Simulation summary

* Bi2Cs3Te6U (space group C2/m, No. 12): r²SCAN+rVV10 volume 40.9 A^3/atom
* Sb–Ga2AsP(001) interface: r2SCAN interfacial energy γ 0.68 J/m²
* (SiO2)0.596(MgO)0.34(Y2O3)0.064 glass: r²SCAN+rVV10 (remark: a learned potential made the glass; this method failed its lab check; its conductivities tend to be low) thermal conductivity (Allen-Feldman, 600 K) 1.07 W/m-K
* Cd2GeP3SbSi (space group P1, No. 1): TASK mh* (harmonic average over directions) 0.223 mₑ